Calculated properties

[r2SCAN+rVV10] HgCsPo in Immm: ΔE_f = -0.67 eV per atom
[r2SCAN] Al2La2Ge3 in C2/m: PDOS(E_F) of lanthanum 5d orbitals per eV per atom of La = 0.92, PDOS(E_F) of lanthanum 4f orbitals per eV per atom of La = 0.11, PDOS(E_F) of aluminum 3p orbitals per eV per atom of Al = 0.18, PDOS(E_F) of germanium 4s orbitals per eV per atom of Ge = 0.034, PDOS(E_F) of germanium 4p orbitals per eV per atom of Ge = 0.22
[r2SCAN+rVV10] C17H13NO5 in P-1: electron effective mass at 30° from the normal to the ac plane = 10 mₑ, electron effective mass m_e* at 5° to [011] = 21 mₑ
[r2SCAN] Sc3ReO in Pm-3m: compression modulus = 140 GPa